When interstitial Ag in amorphous WO3 (mean over sites, Fermi level at the valence band's top, against fcc Ag) is calculated with DFT (r2SCAN) (remark: the same calculation in HSE06 failed its lab check; a learned potential made the glass), the formation energy (charge +2) is -2.74 eV, the formation energy (charge +1) is -2.18 eV, the formation energy (charge 0) is 0.35 eV and the formation energy (charge -1) is 3.08 eV.

We ran DFT (r2SCAN) on a Zn<sub>i</sub> center in amorphous SiO (atomic ratio Si:O = 33.3:66.7) (site average, E<sub>F</sub> = 0 at the VBM, chemical potential of Zn set to hcp bulk) (remark: the same calculation in HSE06 failed its lab check; a learned potential made the glass) and found that its formation energy (charge +2) is -2.95 eV, its formation energy (charge +1) is -0.99 eV and its formation energy (charge 0) is 1.61 eV.

When a V<sub>O</sub> center in amorphous TeO (atomic ratio Te:O = 33.3:66.7) (arithmetic mean over sites, Fermi level at E<sub>V</sub>, with respect to molecular O<sub>2</sub>) is calculated with hybrid DFT (HSE06) (remark: this method failed its lab check; a learned potential made the glass), the formation energy (charge +2) is -2.22 eV, the formation energy (charge +1) is 0.25 eV, the formation energy (charge 0) is 1.82 eV, the formation energy (charge -1) is 4.82 eV and the formation energy (charge -2) is 6.92 eV.